Simulation summary

With PBEsol on HSE06 bands + SOC, we obtain for Al2AsSb (R3m) a μ<sub>h</sub>,ab (300 K) of 900.5 cm2/V·s, a μ<sub>h</sub> along c at 300 K of 140.6 cm2/V·s, a hole mobility parallel to the applied stress at 300 K of 140.6 cm2/V·s and an average hole mobility perpendicular to the stress at 300 K of 900.5 cm2/V·s.